With r²SCAN, we obtain for MnFeGe [P-62m] a Fe–Ge nearest-neighbor distance of 2.38 angstrom and a Mn–Ge nearest-neighbor distance of 2.55 angstrom.
Calculations on Ba3Cu3KP3 [R3m] with r2SCAN+rVV10 yield a net spin moment of 0.0 Bohr magnetons per atom.
With r²SCAN, we obtain for AlGeS3Tl [P21/m] a conduction-band effective mass along b of 0.31 m₀, an effective mass of electrons along the ab-plane normal of 0.87 m₀ and an electron m* (∥ a) of 0.92 m₀.
With HSE, we obtain for GeV5 [Cmmm] (under 10 GPa) a N(E) within ~0.2 eV of EF of 0.497 states/eV per atom.
With r²SCAN, we obtain for AgCuO6P2 [C2/c] a 2p-projected electron count per O site in the occupied bands of 4.8 and a centroid of the occupied O 2p PDOS (E_VBM = 0) of -5.46 eV.
Calculations on N49Ta30 [Cm] with r²SCAN yield a V/N of 13 A^3/atom.
Calculations on Ca3Cu2P4Sn2 [P-3m1] with r2SCAN+rVV10 yield a Ca 3d PDOS at EF (states/eV/Ca atom) of 0.027, a Cu 3d PDOS at EF (states/eV/Cu atom) of 0.020, a Sn 5s PDOS at EF (states/eV/Sn atom) of 0.008, a Sn 5p PDOS at EF (states/eV/Sn atom) of 0.054 and a P 3p PDOS at EF (states/eV/P atom) of 0.036.
With GGA-PBEsol, we obtain for AsGa3InSb3 [Cm] (under 3 GPa) a lowest ω_opt(Γ) (< 0 if imaginary) of 39.60 cm^-1.
Calculations on NaCaI3 [P-6c2] with r2SCAN+rVV10 yield an average Bader charge of Na of 0.87 e, an average Bader charge of Ca of 1.51 e and an average Bader charge of I of -0.79 e.
With r2SCAN+rVV10, we obtain for Ta0.64Hf0.27Si0.09O2.32 glass (remark: a learned potential made the glass) a material density of 7.658 g cm⁻³, a Young's modulus of elasticity of 104.984 GPa, a mean coordination of the cations of 5.690, a mean bond distance of 1.982 angstrom and an energy of formation ΔEf of -3.188 eV per atom.
With GGA-PBEsol, we obtain for Ga4Li5 [P-3m1] a V/N of 15 A^3/atom.
With G0W0+BSE, we obtain for BN2Sc [R3m] an Eb^exc of the direct-exciton ground state of 0.427 eV, an energy of the first bright exciton of 3.631 eV and a 589 nm refractive index with excitonic contributions included of 2.768.
Calculations on Cr2O13V4 [P21/c] with r2SCAN+U yield a me* at 6° from the ab-plane normal of 9.5 m₀, a conduction-band effective mass along b of 27 m₀ and an electron effective mass me* at 6° from a of 28 m₀.
With r²SCAN, we obtain for SiV [P213] a plasma energy ħω_p of 3.62 eV, a Fermi-surface rms average of vF of 3.91 ×10⁵ m/s and a ρλ of 15.0 ×10⁻¹⁶ Ω m².
Calculations on the a-ZrO2–crystalline Au3Cu interface, with 4.5 interfacial O atoms per nm² with r²SCAN (remark: a learned potential made the glass) yield a vacuum work function of the separated metal slab of 6.021 eV and a work of separation W_sep without relaxation of 2.438 J m⁻².
Calculations on P63/mmc MoS2(0001) on R-3c LaAlO3(0001) with r2SCAN+rVV10 yield a work of separation of 0.381 J m⁻², a shortest film–substrate distance of 2.99 angstrom and an interfacial dipole energy of 0.0764 eV.
Calculations on Ti4O5(100)/tetragonal PbTiO3(100) with r2SCAN+rVV10 yield a shortest film–substrate distance of 1.88 angstrom and an interfacial dipole energy of -0.612 eV.
With r²SCAN, we obtain for AsRhSr [I41md] a (ρλ)_max (worst transport axis) of 38.3 ×10⁻¹⁶ Ω m².
With r2SCAN shifted to the HSE06 gap, we obtain for Ca2InO6Ta [C2/m] a refractive index n (λ → ∞) of 1.97, a high-frequency dielectric constant of 3.89, a refractive index at a wavelength of 589 nm of 2.01, a Δn (long-wavelength limit) of 0.027, a birefringence value (Δn) at λ = 589 nm of 0.029 and an Abbe number Vd of 37.
Calculations on CuLi4Pu3S8 [R-3m] with r²SCAN yield an electronic density of states at the Fermi level N(EF) of 0.60 per eV per atom.
With DD-PBE0, we obtain for MgCd3S3Te [Pmn21] (on the lattice of MgHg3S3Te) a calculated band gap Eg of 2.5 eV.
Calculations on Ga2NiY6 [P-62m] with r²SCAN yield an Y 4d PDOS at EF (states/eV/Y atom) of 0.72, a Ni 3d PDOS at EF (states/eV/Ni atom) of 0.28, a Ga 4s PDOS at EF (states/eV/Ga atom) of 0.021 and a Ga 4p PDOS at EF (states/eV/Ga atom) of 0.43.
With HSE06+BSE, we obtain for Ca2CdO6Te [R3] a 589 nm refractive index with excitonic contributions included of 2.011.
With HSE, we obtain for GaI3Na2 [Immm] a calculated lowest direct band-gap energy E_dir of 3.304 eV.